TiNbGa2 (space group P4/mmm)
functional: AM05
cell volume V (Z = 1): 62.07 Å³
volume per atom: 15.52 Å³

beta-NaFeO2
functional: B3LYP
cell volume V (16 atoms): 221.9 Å³

Gd2SiS (space group I41/amd)
functional: r2SCAN
cell volume V: 383.7 Å³
number of atoms in the cell: 16

NiCuAl (space group F-43m)
functional: PBEsol
cell volume V (Z = 4): 166.0 Å³
volume per atom: 13.83 Å³

Li3CrO4 (space group I-42m)
functional: r²SCAN+U
cell volume V (Z = 2): 166.1 Å³

ST12 Ge
functional: r2SCAN
cell volume V: 250.8 Å³
number of atoms in the cell: 12

AlBN2 (space group R3m)
functional: r2SCAN
cell volume V (hexagonal axes, 12 atoms): 98.44 Å³

PbCdSSe (space group R3m)
functional: r²SCAN+rVV10
cell volume V (hexagonal axes, 12 atoms): 337.4 Å³
volume per atom: 28.12 Å³

CoNiSi2 (space group Pmn21)
functional: PBE
cell volume V: 95.76 Å³
number of formula units Z: 2
volume per atom: 11.97 Å³

MgZn2Se3 (space group Cc)
functional: r2SCAN
cell volume V: 572.6 Å³
number of formula units Z: 4
volume per atom: 23.86 Å³

Mg4RuO5 (space group C2/m)
functional: r2SCAN
cell volume V: 189.6 Å³
number of atoms in the cell: 20
volume per atom: 9.480 Å³

EuSi2 (space group P6/mmm)
functional: r2SCAN
cell volume V (3 atoms): 61.08 Å³

Ba2HgBi2 (space group Ibam)
functional: r²SCAN+rVV10
cell volume V: 788.6 Å³
number of formula units Z: 4

La2Pd4GaSb3 (space group P-4m2)
functional: r2SCAN
cell volume V (10 atoms): 219.6 Å³

BaIrGe (space group P4/nmm)
functional: PET-MAD-S 1.6 (machine-learned potential)
cell volume V (6 atoms): 176.0 Å³

Sc2InY2N5 (space group C2/m)
functional: vdW-DF-cx
cell volume V: 256.5 Å³
number of formula units Z: 2